olivine LiInGeO4 by r2SCAN → cell volume (Z = 4) 326.8 Å³